Computed values

crystal, case, functional, remark, result
In in place of Ge at the interface of GaAs on Ge(110), 1.46×10¹⁴ per cm², HSE06, -, energy of segregation from the germanium interior to the interface -0.18 eV
"Zn in place of Al, Ga or In at the interface of In0.5Al0.5P on In0.5Ga0.5P(001)", 1.55×10¹⁴ per cm², r²SCAN, -, E(solute at interface) − E(solute in bulk In0.5Ga0.5P) 0.03 eV; E(solute at interface) − E(solute in bulk In0.5Al0.5P) -0.16 eV; dopant energy in bulk In0.5Al0.5P relative to bulk In0.5Ga0.5P 0.19 eV
Pt substituting for Ni at the NiSi0.5Ge0.5(010)/Si0.5Ge0.5(001) interface, 1.62 x 10^14 cm^-2, HSE06, an idealized interface; the same calculation in r2SCAN failed its lab check, "E(solute at interface) − E(solute in bulk NiSi0.5Ge0.5) -0.38 eV; electron barrier change due to interface doping, Φ_Bn(doped) − Φ_Bn(clean) -0.02 eV"